1. film of orthorhombic Sb2S3(100) on cubic SrTiO3(110): r2SCAN+rVV10 with HSE06 band edges valence band step from the substrate to the film 1.15 eV, conduction band step from the substrate to the film -0.402 eV
2. film of rhombohedral KPrO2(0001) on orthorhombic Zn2SnO4(101) [spinel (111)]: r2SCAN+rVV10 with HSE06 band edges (remark: 4f levels left out) valence band step from the substrate to the film 1.26 eV, conduction band step from the substrate to the film 3.47 eV
3. film of cubic Ge(100) on tetragonal ZnSnP2(100), coincidence cell 2: r2SCAN+rVV10 (remark: this method missed its lab check) valence band step from the substrate to the film 0.66 eV, conduction band step from the substrate to the film -0.26 eV
4. film of tetragonal BaTiO3(110) on tetragonal AlGaAs2(100) [zincblende (110)]: r2SCAN+rVV10 with HSE06 band edges valence band step from the substrate to the film -3.21 eV, conduction band step from the substrate to the film -1.68 eV
5. film of tetragonal CuGaTe2(110) on cubic CdS(110): r2SCAN+rVV10 with HSE06 band edges valence band step from the substrate to the film 1.63 eV
6. film of trigonal Mg4Ta2O9(0001) on monoclinic In2Ge2O7(010): r2SCAN+rVV10 with HSE06 band edges valence band step from the substrate to the film 0.0989 eV, conduction band step from the substrate to the film 2.11 eV
7. film of trigonal GeO2(10-11) on rhombohedral Al2O3(01-12): r2SCAN+rVV10 with HSE06 band edges valence band step from the substrate to the film -0.0832 eV, conduction band step from the substrate to the film -2.85 eV
8. film of tetragonal LaOF(101) on hexagonal MoS2(0001): r2SCAN+rVV10 with HSE06 band edges valence band step from the substrate to the film -0.932 eV, conduction band step from the substrate to the film 4.02 eV